Calculated properties

formula, symmetry, system, expt., functional, remark, result
MgPdPtAl, F-43m, -, -, r2SCAN, -, colour CIELAB (L*) 82; colour CIELAB (a*) 1; colour CIELAB (b*) 27; colour CIELAB (C*) 27
wurtzite-stannite MnCu2SiS4, -, -, -, PET-OMat-S (machine-learned potential), -, highest zone-centre vibration of the computed cell 495.3 cm⁻¹
BaSi2B2O8, Pnma, electrons, -, HSE06+SOC, -, highest power factor over relaxation time (300 K) 3.0 ×10¹⁰ W/(m K² s); highest power factor over relaxation time (600 K) 8.1 ×10¹⁰ W/(m K² s); highest power factor over relaxation time (900 K) 14 ×10¹⁰ W/(m K² s)
MgZrRh, Pnma, -, -, r2SCAN, -, states at the Fermi level per eV per atom of its element (Zr 4d) 1.06; states at the Fermi level per eV per atom of its element (Rh 4d) 0.29
K2Mo3O10 (potassium trimolybdate), C2/c, -, -, r2SCAN, -, elastic constant (C46) -2.3 GPa
Ca2Zn7In, P-4m2, -, -, r2SCAN, -, "electrons per atom (filled shells, Zn 3d) 10; band centre from the Fermi level (filled shells, Zn 3d) -7.46 eV; electrons per atom (filled shells, In 5s) 1.6; band centre from the Fermi level (filled shells, In 5s) -5.75 eV; electrons per atom (filled shells, In 5p) 3.5; band centre from the Fermi level (filled shells, In 5p) -2.74 eV"
La2ZrSe5, Pnma, -, -, r2SCAN and r2SCAN+rVV10, -, electronic permittivity 9.75; ionic permittivity 11.9; refractive index 3.12; birefringence 0.150; reflectance below the gap 0.265; electronic polarisability 35.3 Å³ per formula unit
Ti6Ir5Pd, C2/m, -, -, r2SCAN, -, volume 14.9 Å³/atom
LaPO4(010) (monazite structure) covered by Sc(0001), -, -, -, r2SCAN+rVV10, -, spacing 1.54 Å
SrCl4, P-1, -, -, PBEsol, -, lowest optical phonon at the zone centre (negative if imaginary) 38.89 cm⁻¹; mean electronic relative permittivity 3.554; long-wavelength refractive index (mean over directions) 1.885
Ag2SnSe3, Cmc21, -, "Ag2SnSe3 (cubic): density 7.05 g/cm³ (synthesized at 6.5 GPa and 1000 C, X-ray density)", r2SCAN+rVV10, -, energy above hull 33 meV/atom; cohesive energy 3.24 eV/atom; density 5.78 g/cm³; formation energy with spin-orbit coupling -0.250 eV/atom
Y0.75Sc0.25Al3, Pm-3m, random alloy, -, r2SCAN, -, mixing energy 6.4 meV/atom; interaction parameter 0.136 eV per shared site; density 3.54 g/cm³; volume above Vegard's law 0.1 %
"CoAl(110)/NaInSe2(01-12) stack, coincidence cell 3", -, -, -, r2SCAN+rVV10, this method failed a lab check: work of separation, work of separation 1.32 J/m²
Mn2HfF8, C2/m, -, -, r2SCAN+U, -, volume 13.1 Å³/atom
Y2InSe, Cmcm, -, -, r2SCAN+rVV10, -, elastic constant (C11) 94.8 GPa; elastic constant (C12) 37.3 GPa; elastic constant (C13) 70.8 GPa; elastic constant (C22) 186 GPa; elastic constant (C23) 27.8 GPa; elastic constant (C33) 112 GPa
Ba3Si2As4, C2/c, "point defect Sn_As, 8f position, fractional coordinates 0.25, 0.2, 0.29, synthesis conditions most favouring the defect", -, r2SCAN+rVV10 with HSE06 band edges, further charges may be stable, formation energy with Fermi level in mid gap 1.48 eV